First-principles data

Crystal & Symmetry & System & Theory & Remark & Electron effective mass [mₑ] & experiment \\
\hline
K6Au2Si5Ge3 & Pm & - & optB88-vdW & - & 0.71 & - \\
Sr2InSbO6 & P21/c & - & r2SCAN & - & 0.38 & - \\
6H-SiC & P63mc & +3% uniaxial strain along [0001], other dimensions held & GFN1-xTB (tight binding) & - & 0.63 & unstrained SiC (6H, P63mc): electron mass = 0.61 m_e \\
NaCuZrSe3 & Cmcm & - & r2SCAN & - & 0.65 & - \\
SrMoS4 & I41/a & - & PBEsol & - & 0.86 & - \\
InGaAlP3 & P3m1 & +2.4% uniaxial strain along [0001], other dimensions held & LDA & - & 0.11 & - \\
CsKO & C2/m & - & r2SCAN & - & 0.43 & - \\
BaSr3S4 & Pm-3m & - & r2SCAN & - & 0.43 & - \\
GaAl3As4 & P-43m & - & PBEsol & - & 0.14 & - \\
GeSi3 & P2/m & +1% uniaxial strain along [100] & PBE & doubtful: the gap is so narrow that the bands may be inverted & 0.24 & - \\
InAlP2 & P-4m2 & +1.6% biaxial strain in the (100) plane & PBE+D3(BJ) & - & 0.32 & - \\
CaCAs2 & R-3m & - & AM05 & doubtful & 0.88 & - \\
ferroelectric lithium niobate & R3c & - & AM05 & doubtful & 1.28 & - \\
CsSrCl3 (cesium strontium chloride) & Pm-3m & on the lattice of CsCdCl3 & PBEsol+D3 & - & 0.52 & - \\
MgZnSe2 & R-3m & - & PBEsol+U & - & 0.21 & - \\
AlN (aluminum nitride) & - & -0.5% biaxial strain in the (10-10) plane & PBE+D4 & - & 0.31 & - \\